First-principles data

compound	symmetry	case	functional	entropy at 298.15 K [J/(mol K)]	observed
MoAs	P-6m2	-	PET-OMAD-S (machine-learned potential)	55.58	-
AuGaS2	R-3m	-	r2SCAN meta-GGA	132.96	-
tetragonal ScAgTe$_{2}$	P$\bar{4}$2$_{1}$m	-	r2SCAN meta-GGA	176.48	-
tetragonal HfGeSe	P4/nmm	-	DFT (PBEsol)	98.76	-
tetragonal ordered CaS$_{0.25}$Se$_{0.75}$	P4/mmm	-	PET-OMAD-S (machine-learned potential)	67.32	-
anti-K2NiF4-type Ca$_{4}$As$_{2}$O	-	-	DFT (PBEsol)	228.76	-
trigonal B$_{3}$As$_{2}$Sb	P3m1	-	DFT (PBEsol)	106.38	-
WMo2Ta	P4/mmm	-	DFT (PBEsol)	121.80	-
β-tellurium trioxide (TeO3)	-	under 4 GPa	PET-OMAD-S (machine-learned potential)	68.72	TeO3 (R-3c) at ambient pressure: standard entropy 63.48 J/(mol K) (298 K)
hexagonal YZrB$_{4}$	P6/mmm	-	PET-OMAD-S (machine-learned potential)	82.68	-
t-zirconia (ZrO2)	-	under 15 GPa	DFT (PBEsol)	47.82	ZrO2 (phase not stated) at ambient pressure: standard entropy 50.36 J/(mol K) (298 K)
hexagonal SrTl$_{2}$P$_{2}$	P6$_{3}$/mmc	-	r2SCAN meta-GGA	201.35	-
Sr2NF	R-3m	-	r2SCAN meta-GGA	122.04	-
MgNiP	P4/nmm	-	DFT (PBEsol)	78.75	-
HfMoB4	P6/mmm	-	r2SCAN meta-GGA	92.22	-
tetragonal InSc	P4/mmm	-	DFT (PBEsol)	74.72	-
hexagonal zinc selenide (ZnSe)	-	-	DFT (PBEsol)	72.80	ZnSe (F-43m): standard entropy 16.8 cal/(mol K) (298 K)
hcp Cu	P63/mmc	-	r2SCAN meta-GGA	32.08	Cu (Fm-3m): standard entropy 33.15 J/(mol K) (298.15 K)
rhombohedral CaGa$_{2}$As$_{2}$	R$\bar{3}$m	-	r2SCAN meta-GGA	169.00	-
Pt2SSe	P-4m2	-	DFT (PBEsol)	126.96	-
tetragonal magnesium boron nitride (Mg3BN3)	P4/mmm	under 5 GPa	PET-OMAD-S (machine-learned potential)	99.96	-
rhombohedral IrRh	R$\bar{3}$m	-	DFT (PBEsol)	66.44	-
rhombohedral ordered Mg$_{0.5}$Cd$_{0.5}$O	R$\bar{3}$m	-	PET-OMAD-S (machine-learned potential)	42.94	-
CuPt-ordered InAs$_{0.5}$Sb$_{0.5}$	-	-	r2SCAN meta-GGA	81.90	-